Calculated properties

According to r²SCAN, MnPbRh₂ (Fm3̄m) has a convex hull distance ΔE_hull of 4 meV/atom, an E_coh of 4.52 eV per atom, a D(E_F) of 0.32 per eV per atom, a Sommerfeld parameter γ from the bare DOS at E_F of 3.00 mJ/(mol K²), a volumetric mass density of 12.1 g/cc and a ΔE_f with SOC of -0.267 eV per atom. At the PET-OMAD-S (machine-learned potential) level, Pd6HfSn (Fm-3m) shows a mean linear thermal expansivity at room temperature of 17.93 ppm/K, a Grüneisen γ(300 K) of 3.476, an isobaric heat capacity C_p at room temperature of 203.20 J/(mol K) and an entropy at 298.15 K of 300.96 J/(mol K). According to r²SCAN, Ag4Al3 (Immm) has a convex hull distance ΔE_hull of 11 meV/atom, an E_coh of 3.22 eV per atom, a D(E_F) of 0.24 per eV per atom, a Sommerfeld parameter γ from the bare DOS at E_F of 3.99 mJ/(mol K²) and a volumetric mass density of 7.44 g/cc. At the PBEsol+DMFT level, a Ni₃O₆Tl(010) slab (C2/m) (12.7 Å film) shows an electronic specific heat coefficient of 33.94 mJ/(mol K²). According to r²SCAN, Ag₂Pd₃Pt₄ (P3m1) has a convex hull distance ΔE_hull of 74 meV/atom, an E_coh of 4.51 eV per atom, a D(E_F) of 1.02 per eV per atom, a Sommerfeld parameter γ from the bare DOS at E_F of 21.60 mJ/(mol K²) and a volumetric mass density of 15.45 g/cc. At the PBEsol+DMFT level, ordered Hf₀.₅Ti₀.₅SeTe (P3m1) (at 1.5 GPa) shows an electronic specific heat coefficient of 2.400 mJ/(mol K²). According to r²SCAN, B₇Co₄V₃ (Cmcm) has a convex hull distance ΔE_hull of 80 meV/atom, an E_coh of 5.93 eV per atom, a D(E_F) of 0.55 per eV per atom, a Sommerfeld parameter γ from the bare DOS at E_F of 18.3 mJ/(mol K²) and a volumetric mass density of 6.57 g/cc. According to r²SCAN, CeF₈K₂Rb (I4̄m2) has a convex hull distance ΔE_hull of 63 meV/atom, an E_coh of 4.30 eV per atom, a D(E_F) of 0.60 per eV per atom, a Sommerfeld parameter γ from the bare DOS at E_F of 16.9 mJ/(mol K²) and a volumetric mass density of 3.44 g/cc. At the PBEsol+DMFT level, AuPd2NiSn2 (P3m1) shows an electronic specific heat coefficient of 5.238 mJ/(mol K²). At the a learned potential, harmonic, at constant volume, without any electrons' part, on a structure that the potential relaxed and DFT didn't level, Hf₃Ni₂Si₃ (Cmcm) shows a constant-volume heat capacity C_V at 298 K (MLIP, harmonic approximation) of 178.4 J/(mol K). According to r2SCAN+rVV10, AlTa₃Te₆ (Pnma) has a convex hull distance ΔE_hull of 7 meV/atom, an E_coh of 4.83 eV per atom, a D(E_F) of 0.49 per eV per atom, a Sommerfeld parameter γ from the bare DOS at E_F of 11.6 mJ/(mol K²), a volumetric mass density of 8.34 g/cc and a ΔE_f with SOC of -0.446 eV per atom. According to r2SCAN+U, B₂CrGaO₆ (R3̄) has a S_vib(50 K) of 2 J/(mol K), a S_vib(100 K) of 16 J/(mol K), a S_vib(200 K) of 65 J/(mol K), a S_vib(298 K) of 116 J/(mol K), a S_vib(600 K) of 242 J/(mol K) and a S_vib(1000 K) of 355 J/(mol K).